## Li14Mg4Cd2ZnSi7Te28 (Cm)
r2SCAN results
cell volume: 3414 Å³
number of atoms in the cell: 112
volume per atom: 30.48 Å³

## tetragonal barium diselenide (I4/mmm)
MACE-MPA-0+D3(BJ) (machine-learned potential) results
cell volume: 203.1 Å³
number of formula units Z: 2
volume per atom: 33.85 Å³

## trigonal Co2Rh7 (P-31m)
PBEsol results
remark: not the ground state
cell volume: 116.4 Å³
number of formula units Z: 1

## orthorhombic TlZr4Sc (Cmmm)
r2SCAN+rVV10 results
cell volume (12 atoms): 273.4 Å³

## In3Ga2N5 (R3m)
PET-OMAD-S (machine-learned potential) results
cell volume (hexagonal axes): 415.5 Å³
number of atoms in the cell: 30

## Fr2Na3Br5 (C2/m)
r2SCAN+rVV10 results
cell volume (Z = 2): 700.8 Å³

## orthorhombic PdCoGeSi (Pmn21)
SevenNet-0 (machine-learned potential) results
remark: doubtful: it relaxed to a cell whose proportions differ from the given one's by over 8%
cell volume (8 atoms): 111.5 Å³
volume per atom: 13.94 Å³

## monoclinic CaSrBa2S4 (P2/m)
r2SCAN+SOC results
cell volume: 232.8 Å³
number of formula units Z: 1

## triclinic H3S2 (P1)
HSE06+D3(BJ) results
cell volume (10 atoms): 149.8 Å³

## chalcopyrite silver aluminium selenide
optPBE-vdW results
cell volume (Z = 4): 408.9 Å³
volume per atom: 25.56 Å³

## Au4SnSiBi4 (Pm)
PET-OMAD-S (machine-learned potential) results
cell volume (10 atoms): 250.1 Å³
volume per atom: 25.01 Å³

## monoclinic HgAg2SiTe3Se (Cm)
r2SCAN+rVV10 results
cell volume: 470.1 Å³
number of formula units Z: 2

## rhombohedral Ge2Si3 (R3m)
PBE results
cell volume (hexagonal axes): 648.2 Å³
number of formula units Z: 6
volume per atom: 21.61 Å³

## rhombohedral RbCs2Te2 (R-3m)
r2SCAN+rVV10 results
cell volume (hexagonal axes): 1445 Å³
number of formula units Z: 6

## Al8P5Bi3 (Amm2)
PET-OMat-S (machine-learned potential) results
cell volume: 795.9 Å³
number of atoms in the cell: 32

## orthorhombic CuPd2La2 (Cmmm)
PBEsol results
cell volume (Z = 2): 223.5 Å³

## trigonal PbSn2Si (P3m1)
BEEF-vdW results
cell volume: 276.8 Å³
number of formula units Z: 2
volume per atom: 34.60 Å³

## monoclinic VTi2HfO8 (Cm)
PBE results
cell volume: 307.6 Å³
number of formula units Z: 2

## orthorhombic Ga3P2As (Imm2)
PBEsol results
cell volume (Z = 2): 251.1 Å³

## cubic In3AlAs4 (P-43m)
PET-OMAD-S (machine-learned potential) results
cell volume: 214.4 Å³
number of formula units Z: 1

## monoclinic MoNbCN (C2)
PBEsol results
cell volume: 167.1 Å³
number of atoms in the cell: 16

## α-aluminium fluoride (R-3c)
AM05 results
cell volume (hexagonal axes, Z = 6): 274.6 Å³
volume per atom: 11.44 Å³

## monoclinic NOFCl2 (P21/c)
r2SCAN+D3(BJ) results
cell volume (Z = 4): 375.8 Å³

## H4FeO2Cl2 (C2/m)
PBE results
cell volume (Z = 2): 236.0 Å³

## monoclinic GaAl2As2Bi (Cm)
SCAN results
cell volume: 305.7 Å³
number of atoms in the cell: 12

## trigonal Cd2SSe (P3m1)
Stillinger-Weber (force field) results
cell volume: 104.9 Å³
number of formula units Z: 1
volume per atom: 26.23 Å³

## CrSi (P213)
B3LYP results
cell volume (Z = 4): 104.0 Å³

## Ta2MoN5 (Cmcm)
r2SCAN results
cell volume: 401.6 Å³
number of formula units Z: 4
volume per atom: 12.55 Å³

## Nb2GaC (R3m)
r2SCAN results
cell volume (hexagonal axes, Z = 3): 172.8 Å³

## monoclinic Pt2Fe (C2/m)
PBEsol results
cell volume (Z = 2): 83.75 Å³
volume per atom: 13.96 Å³

## rhombohedral Au5CoY3 (R-3)
PBE results
cell volume (hexagonal axes, Z = 6): 1129 Å³

## monoclinic strontium orthoplumbate (P21/m)
MACE-MPA-0 (machine-learned potential) results
cell volume (Z = 2): 273.7 Å³